Simulation summary

DFT (LDA) gives Ga4PAs2Sb (R3m) a conventional cell volume (hexagonal axes, 24 atoms) of 548.2 Å³ and a volume per atom of 22.84 Å³.
DFT-r2SCAN gives MgPt3O6 (Cmmm) a conventional cell volume of 224.0 Å³ and a number of formula units Z of 2.
DFT-PBEsol gives Hf2Zr3In (P4/mmm, tetragonal) a unit cell volume (6 atoms) of 131.1 Å³ and a volume per atom of 21.86 Å³.
DFT-HSE06 gives MgMn2NAs (Cmcm, orthorhombic) (remark: doubtful: a missing or small moment may come from starting with too little spin, or none) a unit cell volume of 235.9 Å³ and a number of formula units Z of 4.
PET-MAD-S 1.6 (machine-learned potential) gives CaPt2GaSn (P4/nmm, tetragonal) (remark: doubtful: it relaxed to a cell whose proportions differ from the given one's by over 8%) a cell volume (Z = 2) of 209.7 Å³.
DFT-r2SCAN gives CsNaRhH5 (Pmm2, orthorhombic) a volume of the conventional unit cell of 120.7 Å³ and a number of formula units Z of 1.
optPBE-vdW predicts that Ru4PtCu3Al8 (Amm2, orthorhombic) has a unit cell volume of 438.7 Å³, a number of atoms in the cell of 32 and a volume per atom of 13.71 Å³.
DFT-r2SCAN predicts that RhO2H (C2/m, monoclinic) has a volume of the unit cell of 146.6 Å³ and a number of atoms in the cell of 16.
DFT-HSE06 gives Zr2S (P63/mmc, hexagonal) a conventional cell volume (Z = 2) of 120.8 Å³.
DFT-PBEsol predicts that Ni5PdGe3 (Amm2) has a volume of the unit cell of 218.2 Å³ and a number of atoms in the cell of 18.
r2SCAN+rVV10 predicts that RbTa3O6 (P-62m) has a volume of the unit cell (10 atoms) of 158.4 Å³ and a volume per atom of 15.84 Å³.
DFT-HSE06 predicts that Ni5CdP (P4/mmm, tetragonal) has a volume of the unit cell of 84.74 Å³ and a number of atoms in the cell of 7.
DFT-r2SCAN gives ZrMnSn (P4/nmm) a cell volume of 122.7 Å³, a number of atoms in the cell of 6 and a volume per atom of 20.45 Å³.
DFT-r2SCAN predicts that Ru7B3 (P63mc, hexagonal) has a volume of the unit cell (Z = 2) of 226.6 Å³.
DFT-PBE predicts that MnS3 (P-1, triclinic) has a unit cell volume of 213.0 Å³ and a number of formula units Z of 2.
PET-MAD-S 1.6 (machine-learned potential) predicts that Mg3N2 (P-3m1) has a unit cell volume of 57.04 Å³ and a number of atoms in the cell of 5.